Simulation summary

orthorhombic magnesium cadmium zinc sulfide (Mg2Cd2ZnS5) [Imm2] / PBEsol / k at 193 nm: 1.670